We ran r2SCAN+rVV10 on C₃₀H₃₄O₂ [P1̄] and found that its second-order elastic constant C11 is 28.3 GPa, its second-order elastic constant C12 is 3.7 GPa, its second-order elastic constant C13 is 6.6 GPa, its second-order elastic constant C22 is 24.6 GPa, its second-order elastic constant C23 is 8.3 GPa and its second-order elastic constant C33 is 21.4 GPa. When Sc₅NS₄ [I4/mmm] is calculated with r²SCAN, the Sc 3d contribution to N(EF) in states per eV per Sc atom is 0.68, the N 2p contribution to N(EF) in states per eV per N atom is 0.042 and the S 3p contribution to N(EF) in states per eV per S atom is 0.066. When ordered Ta₀.₂₅Nb₀.₇₅Ni₂ [P3m1] is calculated with r²SCAN, the theoretical VBM–CBM gap is 0.00 eV. We ran r²SCAN on SrIr2In3 [Cmcm] and found that its bare conduction-electron plasma energy Ep is 3.35 eV, its smallest principal Drude plasma energy ħω_p is 2.81 eV, its lowest-energy plasmon is 11.76 eV, its Q_LSP (−ε′/ε″) at 633 nm is 0.22, its solar absorptance αs (opaque) is 44 % and its fraction of daylight transmitted by a 10-nm-thick film is 43 %. We ran OFR2 on IrPtBa₂Sb₂ [P6̄m2] and found that its average volume per atom is 28.7 A^3/atom. When antisite oxygen on the fluorine sublattice in rhombohedral samarium oxyfluoride is calculated with DD-RSH-CAM (remark: 4f levels left out), the transition level ε(+/0) measured from the VBM is 0.46 eV, the transition level ε(+/0) measured down from the CBM is 7.54 eV, the transition level ε(0/−) measured from the VBM is 2.45 eV and the transition level ε(0/−) measured down from the CBM is 5.54 eV. We ran GFN1-xTB (tight binding) on ordered In₀.₅Al₀.₅P [I4̄2d] (remark: without LO-TO splitting) and found that its ω_max(Γ) is 406 cm⁻¹. When GaLiSi₂O₆ [P2₁/c] is calculated with r²SCAN, the E(VB) − E(VB−1) is 0.00 eV.